DFT results

| crystal | symmetry | functional | result |
|---|---|---|---|
| monoclinic CaLaFeMoO6 | Pc, #7 | r²SCAN+U | unit cell volume 243.6 Å³; number of formula units Z 2 |
| tetragonal Cs2AgPbBr5Cl | I4mm, #107 | LDA | unit cell volume 642.3 Å³; number of atoms in the cell 20 |
| Ba2Pd2In | C2/c | r²SCAN | conventional cell volume (Z = 4) 565.4 Å³ |
| stibioclaudetite (SbAsO3) | P21/c | r²SCAN+rVV10 | conventional cell volume (Z = 4) 317.2 Å³ |
| triclinic Ni2V3W(PO4)6 | P1, #1 | r²SCAN+U | unit-cell volume (Z = 1) 435.6 Å³ |
| monoclinic Si2GeN4 | P21/m, #11 | MACE-MPA-0 (machine-learned potential) | unit-cell volume 157.5 Å³; number of formula units Z 2 |
| rhombohedral CdZnSSe | R3m, #160 | Stillinger-Weber (force field) | unit cell volume (hexagonal axes, 12 atoms) 283.2 Å³; volume per atom 23.60 Å³ |
| orthorhombic barium strontium rhodium hydride Ba3SrRh2H10 | Pmm2, #25 | PET-OMat-S (machine-learned potential) | cell volume V 254.6 Å³; number of formula units Z 1; volume per atom 15.91 Å³ |